Simulation summary

Within r2SCAN, As solute in Ni at 600 K is found to have a free energy of segregation to grain boundaries of -0.663 eV, a segregation energy at the deepest site of -0.843 eV and a volume added per dissolved atom of 2.80 Å³.